| Crystal | Symmetry | Method | Highest NQR line (O) [MHz] |
|---|---|---|---|
| Sr2ZrIrO6 | Fm-3m | DFT (r2SCAN) | 1.16 |
| Ba2MgRuO6 | Fm-3m | DFT (r2SCAN) | 1.03 |